Simulation summary

Ba3MgSb2O9 [#194]
functional: DFT (r2SCAN)
conventional cell volume: 429.9 Å³
number of atoms in the cell: 30
volume per atom: 14.33 Å³

Sc2Rh4ZnGe [#166]
functional: DFT (r2SCAN)
unit cell volume (hexagonal axes, Z = 3): 353.5 Å³
volume per atom: 14.73 Å³

Pb2Sn2S3Se [#166]
functional: r²SCAN+rVV10
conventional cell volume (hexagonal axes): 620.2 Å³
number of formula units Z: 3

YNaGe2S4 [P2/m]
functional: DFT (r2SCAN)
unit cell volume (Z = 1): 168.9 Å³

SnGe2Si [#115]
functional: DFT (r2SCAN)
unit-cell volume: 99.04 Å³
number of formula units Z: 1

Zn6VO4(PO4)3 [P1]
functional: hybrid DFT (HSE06)
unit cell volume: 352.3 Å³
number of formula units Z: 1

KI3 (potassium triiodide) [#2]
functional: DFT (PBE)
volume of the unit cell: 1212 Å³
number of atoms in the cell: 20

SnSi2Ge3 [#12]
functional: DFT (r2SCAN)
unit cell volume (24 atoms): 569.9 Å³